With r²SCAN, we obtain for GaAlO3 in R32, #155 a unit-cell volume (hexagonal axes, Z = 6) of 272.1 Å³.
Calculations on ZrTa2C2 in R-3m, #166 with r²SCAN yield a unit-cell volume (hexagonal axes) of 202.7 Å³ and a number of formula units Z of 3.